Calculated properties

| formula | space group | theory | result |
|---|---|---|---|
| YScNi₁₀ | Pmmm | r2SCAN | ρλ product along the least favorable axis 12.8 ×10⁻¹⁶ Ω m²; spin polarization of the current 13 % |
| Na₂BaHgF₈ | P2/m | HSE06 | largest sphere-integrated Hg moment magnitude 0.56 μB; largest sphere-integrated F moment magnitude 0.24 μB |